DFT results

At the r2SCAN+U level, iron orthotitanate (Fe2TiO4) in C2/c, No. 15 shows an elastic constant C46 of -16.1 GPa.

At the r2SCAN level, NaAgO in I4/mmm, No. 139 shows a centre of the most intense infrared absorption band of 496 cm^-1, an IR intensity of the most intense mode of 483 km/mol, a summed IR intensity ΣI_IR of 745 km/mol and a frequency of the highest polar LO mode of 551 cm^-1.